monoclinic thallium tin tantalum sulfide (Tl3Sn2TaS6) (space group C2/m); r2SCAN+rVV10; distance to the next valence band 1.11 eV
triclinic Rb3HS (space group P-1); r2SCAN+rVV10; distance to the next valence band 0.01 eV
orthorhombic bismuth gallium telluride (Bi3GaTe6) (space group Cmc2_1); r2SCAN+rVV10; distance to the next valence band 0.00 eV
tetragonal Cs2OsO2Br4 (space group I4/mmm); r2SCAN+rVV10; distance to the next valence band 0.86 eV
triclinic Rb4PoO4 (space group P-1); r²SCAN; distance to the next valence band 0.01 eV
rhombohedral CaS2O6 (space group R3); r2SCAN+rVV10; distance to the next valence band 0.33 eV
Ca3SbTe (space group Cmce); r2SCAN+rVV10; distance to the next valence band 0.55 eV
monoclinic AcTiO3Cl (space group C2/m); r²SCAN; distance to the next valence band 0.03 eV
Rb3LuCl6 (space group R-3); r2SCAN+rVV10; distance to the next valence band 0.00 eV
triclinic SrPtH2Cl8 (space group P-1); r2SCAN+rVV10; distance to the next valence band 0.38 eV
trigonal magnesium cadmium sulfide (Mg4CdS5) (space group P3m1); r²SCAN; distance to the next valence band 0.00 eV
orthorhombic Fr4IBr3 (space group Cmmm); r2SCAN+rVV10; distance to the next valence band 0.00 eV